Calculated properties

formula  symmetry  theory  result
Fe2PtPd  Cmmm  PET-OMat-S (machine-learned potential)  volume of the unit cell (Z = 2) 106.4 Å³; volume per atom 13.30 Å³
Fr6RaCl8  Fm-3m  r2SCAN+rVV10  volume of the unit cell 2822 Å³; number of formula units Z 4
NaCrF4  P-421m  r2SCAN  volume of the unit cell (Z = 2) 147.6 Å³
Rb3NaI4  Cmmm  PBEsol  volume of the unit cell 712.9 Å³; number of formula units Z 2
CaZnSi  I41md  HISS  volume of the unit cell (12 atoms) 257.5 Å³
CdB2HfO6  R-3  MACE-MPA-0 (machine-learned potential)  volume of the unit cell (hexagonal axes, Z = 3) 336.5 Å³; volume per atom 11.22 Å³
C12As4N12BrF31  P1  HSE06+D3  volume of the unit cell 834.6 Å³; number of formula units Z 1
VMoN2  Imm2  r2SCAN  volume of the unit cell 74.42 Å³; number of atoms in the cell 8
Eu2Zn15Ge2  R-3m  PBE+U  volume of the unit cell (hexagonal axes) 989.5 Å³; number of formula units Z 3; volume per atom 17.36 Å³
Li3CaPt2SnBi  P-4m2  r2SCAN  volume of the unit cell (Z = 1) 146.8 Å³
NaLi7Zn4Se4S4  P3m1  r2SCAN  volume of the unit cell (20 atoms) 367.0 Å³
Be4IrTl  F-43m  PET-OMAD-S (machine-learned potential)  volume of the unit cell (24 atoms) 263.3 Å³
IrNiGe4  P4/mmm  PET-OMat-S (machine-learned potential)  volume of the unit cell (Z = 1) 100.2 Å³; volume per atom 16.70 Å³
Zr6PtSb2  P-62m  r2SCAN  volume of the unit cell 198.2 Å³; number of formula units Z 1; volume per atom 22.02 Å³
InGaSe2  P-6m2  PBE+D3(BJ)  volume of the unit cell 213.8 Å³; number of atoms in the cell 8
Ca3AlN3  P21/c  r2SCAN+rVV10  volume of the unit cell 403.8 Å³; number of formula units Z 4
C15H14ON2  P-1  r2SCAN+D4  volume of the unit cell (Z = 2) 577.9 Å³
double perovskite barium indium tantalate  -  MACE-MPA-0 (machine-learned potential)  volume of the unit cell 591.4 Å³; number of formula units Z 4
L10 MnNi  -  PBEsol  volume of the unit cell (Z = 1) 23.64 Å³
PbInBSe4  I-4  r2SCAN+rVV10  volume of the unit cell (Z = 2) 340.9 Å³; volume per atom 24.35 Å³
BaPtTeO6  P312  MS1  volume of the unit cell (Z = 1) 141.1 Å³
Mg2Ag2Zn3  C2/m  r2SCAN  volume of the unit cell 242.5 Å³; number of formula units Z 2
hcp Hf  P63/mmc  rSCAN  volume of the unit cell 44.70 Å³; number of atoms in the cell 2; volume per atom 22.35 Å³
Al4As2PSb  Pm  PET-OMAD-S (machine-learned potential)  volume of the unit cell 189.0 Å³; number of formula units Z 1